DFT results

Calculations on intermetallic Sc4RuAg3 (P4/mmm) with vdW-DF2 yield a volume of the unit cell (Z = 1) of 163.7 Å³.
With rVV10, we obtain for the tin bismuth sulfide SnBi4S7 (P-3m1) a volume of the unit cell of 319.3 Å³ and a number of formula units Z of 1.
With rVV10, we obtain for orthorhombic CuGeO3 (Pmma) (remark: not the ground state) a volume of the unit cell of 123.4 Å³ and a number of atoms in the cell of 10.
Calculations on C4H7BrINTe2 (Cc) with HSE06 yield a volume of the unit cell of 1181 Å³, a number of atoms in the cell of 64 and a volume per atom of 18.45 Å³.
Calculations on face-centered cubic Ta with AM05 yield a volume of the unit cell of 72.71 Å³ and a number of atoms in the cell of 4.
With r²SCAN, we obtain for intermetallic Zr4MoAl3 (I4/mmm) a volume of the unit cell of 306.0 Å³ and a number of formula units Z of 2.
With PBEsol, we obtain for the hafnium zirconium tin oxide Hf2ZrSnO8 (P1) a volume of the unit cell (Z = 1) of 139.0 Å³ and a volume per atom of 11.59 Å³.
With rev-vdW-DF2, we obtain for Sn3Se4Te2 (P-3m1) (remark: doubtful: it relaxed to a cell whose proportions differ from the given one's by over 8%) a volume of the unit cell of 257.8 Å³, a number of atoms in the cell of 9 and a volume per atom of 28.64 Å³.
Calculations on Ga3InNAs3 (Pmm2) with r²SCAN yield a volume of the unit cell of 164.9 Å³ and a number of atoms in the cell of 8.
With r²SCAN, we obtain for Ti2SiN (P6_3/mmc) a volume of the unit cell (8 atoms) of 98.32 Å³.
Calculations on intermetallic LaIr2Al2 (I4/mmm) with r²SCAN yield a volume of the unit cell (10 atoms) of 190.8 Å³.
With optPBE-vdW, we obtain for the lanthanum iron germanide LaFe2Ge (P6_3/mmc) a volume of the unit cell of 154.7 Å³ and a number of atoms in the cell of 8.
With PET-OMat-S (machine-learned potential), we obtain for SnGeSeTe (P4mm) a volume of the unit cell of 116.8 Å³ and a number of formula units Z of 1.
With r2SCAN+rVV10, we obtain for the barium titanium nitride BaTiN2 (P4/nmm) a volume of the unit cell of 126.4 Å³ and a number of atoms in the cell of 8.
With rev-vdW-DF2, we obtain for GeSe (P6_3mc) a volume of the unit cell of 114.4 Å³ and a number of atoms in the cell of 4.
Calculations on intermetallic Cu6AuSn (P-6m2) with r²SCAN yield a volume of the unit cell (8 atoms) of 107.8 Å³ and a volume per atom of 13.48 Å³.